Ca2MgZn2 (Immm) by DFT (r2SCAN) → average QTAIM charge of Ca 1.30 e, average QTAIM charge of Mg 0.83 e, average QTAIM charge of Zn -1.72 e
Pm-3m FeCo(110) on Amm2 BaTiO3(010) by r2SCAN+rVV10 → minimum interfacial distance 2.06 Å, interface dipole 1.42 eV
PrAg2Si2 (I4/mmm) by DFT (r2SCAN) → elastic constant C11 172 GPa, elastic constant C12 54.1 GPa, elastic constant C13 72.2 GPa, elastic constant C33 169 GPa, elastic constant C44 76.0 GPa, elastic constant C66 53.9 GPa
Ag3Ge4Te8 (C2/m, No. 12) by r2SCAN+rVV10 → electron occupation of the 4d subshell per silver atom 9.8, occupied Ag 4d band centre relative to E_F -4.66 eV, electron occupation of the 4s subshell per germanium atom 1.7, occupied Ge 4s band centre relative to E_F -7.90 eV, electron occupation of the 4p subshell per germanium atom 2.3, electron occupation of the 5s subshell per tellurium atom 1.8
ScNiAl (Cmcm, No. 63), partner: sapphire(0001), face: (0 0 1) by DFT (r2SCAN) → work of adhesion on sapphire(0001) (r2SCAN) 2.70 J m-2
Sr2GaSnTe5 (Cmc21, No. 36) by r2SCAN+rVV10 → DOS at the Fermi level 0.36 per eV per atom
ilmenite sodium metaniobate by HSE06+BSE → ground-state direct-exciton binding energy 1.269 eV, lowest bright exciton energy 4.556 eV, n_BSE(589 nm) 2.119
YMg30VO32 (P4/mmm, No. 123) by hybrid DFT (HSE06) → theoretical band-gap energy 0.00 eV